DFT results

formula; symmetry; functional; volume of the conventional unit cell (18 atoms) [Å³]
Ag2TcFCl5; I4mm, #107; r²SCAN; 421.5